Calculations on a neutral F vacancy (VF) (site 3 of 3) in TiGaF5 [C2/c] (periodic cell with 28 atoms) with WC yield a M_tot per cell of 1 Bohr magnetons and a largest local spin magnetic moment μ_spin of 0.295 Bohr magnetons. With DD-RSH-CAM, we obtain for a neutral Te-on-Ga antisite defect (TeGa) (next to 3 Se and 1 Te) in Ga2Se2Te [Cc] (periodic cell with 40 atoms) a M_tot per cell of 1 Bohr magnetons and a largest local spin magnetic moment μ_spin of 0.272 Bohr magnetons. Calculations on O substituting for F in CsHgFCl2 [P21/m] (1 in 6) with PBEsol yield a M_tot per cell of 1 Bohr magnetons. Calculations on Bi substituting for Se (BiSe) (3-fold site) in a sheet of SbSe2 (on 1 of 48 sublattice sites) with HSE06 yield a M_tot per cell of 1 Bohr magnetons and a largest local spin magnetic moment μ_spin of 0.243 Bohr magnetons. Calculations on Ir substituting for Sn (IrSn) in NaCl-type SnTe (on 1 of 16 sublattice sites) with HSE06+SOC (remark: doubtful) yield a M_tot per cell of 0.991 Bohr magnetons and a largest local spin magnetic moment μ_spin of 0.368 Bohr magnetons. Calculations on Ba substituting for W (BaW) in 2H-WS2 [P63/mmc] (on 1 of 8 sublattice sites) with r2SCAN+rVV10 (remark: doubtful: the moment doesn't fit the electron count, so bands are partly filled on this k-mesh) yield a M_tot per cell of 3.187 Bohr magnetons and a largest local spin magnetic moment μ_spin of 0.395 Bohr magnetons. Calculations on Fe substituting for Mo (FeMo) (site 1 of 2) in Mo2SnS6 [P3m1] (on 1 of 8 sublattice sites) with LDA+U (remark: doubtful: the moment doesn't fit the electron count, so bands are partly filled on this k-mesh) yield a M_tot per cell of 2.911 Bohr magnetons and a largest local spin magnetic moment μ_spin of 3.219 Bohr magnetons. Calculations on Hg substituting for In (Hg(In)) in InSnVBr6 [P312] (on 1 of 6 sublattice sites) with r2SCAN50 yield a M_tot per cell of 11 Bohr magnetons and a largest local spin magnetic moment μ_spin of 2.648 Bohr magnetons. Calculations on Pt substituting for Li (PtLi) in LiLa2FeO6 [R-3] (on 1 of 4 sublattice sites) with BEEF-vdW (remark: not the ground state) yield a M_tot per cell of 15 Bohr magnetons and a largest local spin magnetic moment μ_spin of 3.119 Bohr magnetons. With PBEsol+D3, we obtain for Lu substituting for Ag (LuAg) in chalcopyrite AgAlTe2 (on 1 of 10 sublattice sites) (remark: doubtful: the moment doesn't fit the electron count, so bands are partly filled on this k-mesh) a M_tot per cell of 1.573 Bohr magnetons and a largest local spin magnetic moment μ_spin of 0.504 Bohr magnetons. With PBEsol, we obtain for W substituting for vanadium (W(V)) (site 1 of 4) in V2O3F3 [P1] (on 1 of 12 sublattice sites) a M_tot per cell of 7 Bohr magnetons and a largest local spin magnetic moment μ_spin of 0.691 Bohr magnetons. With PBEsol, we obtain for Mg substituting for Mn in MnCu2In [Fm-3m] (1 in 8) (remark: doubtful) a M_tot per cell of 25.25 Bohr magnetons. With r2SCAN, we obtain for Sr3Ca15Bi2Te16 [P1] (far configuration) a M_tot per cell of 2 Bohr magnetons and a largest local spin magnetic moment μ_spin of 0.465 Bohr magnetons. Calculations on Cl substituting for S (ClS) (site 5 of 6) in W2MoS6 [P1] (on 1 of 24 sublattice sites) with r2SCAN+D3(BJ) yield a M_tot per cell of 1 Bohr magnetons and a largest local spin magnetic moment μ_spin of 0.347 Bohr magnetons. Calculations on P substituting for S (PS) (site 2 of 3) in ordered Cd0.6Zn0.4S [C2] (10% P-doped) with PBEsol (remark: doubtful) yield a M_tot per cell of 0.122 Bohr magnetons and a largest local spin magnetic moment μ_spin of 0.029 Bohr magnetons. Calculations on N substituting for O (site 2 of 2) in TiSn2O6 [P42/mnm] (1 in 24) with PBEsol yield a M_tot per cell of 1 Bohr magnetons and a largest local spin magnetic moment μ_spin of 0.681 Bohr magnetons. Calculations on a neutral Mn vacancy (VMn) (site 1 of 3) in Mn3WO6 [R3] (periodic cell with 40 atoms) with r2SCAN yield a M_tot per cell of 23 Bohr magnetons and a largest local spin magnetic moment μ_spin of 4.308 Bohr magnetons. With HSE06, we obtain for a neutral P vacancy (VP) (next to 1 B) in Ga3Al2B3P8 [P222] (periodic cell with 32 atoms) (remark: doubtful) a M_tot per cell of 0.500 Bohr magnetons and a largest local spin magnetic moment μ_spin of 0.060 Bohr magnetons. With r2SCAN, we obtain for Co substituting for Hg (CoHg) in hexagonal HgO (8.33% Co-doped) a M_tot per cell of 3 Bohr magnetons and a largest local spin magnetic moment μ_spin of 2.494 Bohr magnetons.